First-principles data

Ag2HgSnTe3S [Cm] / r²SCAN + spin-orbit coupling (remark: The undoped crystal's own electrons and holes change the coefficient by 10 μV/K or more up to 10¹⁸ per cm³ at 300 K, up to 10¹⁹ at 600 K and up to 10²⁰ at 900 K, and the second set's often at heavier doping and lower temperature too. Those values, of which some even have their sign reversed, hang on the gap, and on giving electrons and holes the same relaxation time. r2SCAN usually makes a gap too narrow. HSE06 gives these bands a gap of 0.43 eV) / intrinsic S at T = 300 K (DOS scattering model): -248 uV/K / intrinsic S at T = 600 K (DOS scattering model): -149 uV/K / intrinsic S at T = 900 K (DOS scattering model): -120 uV/K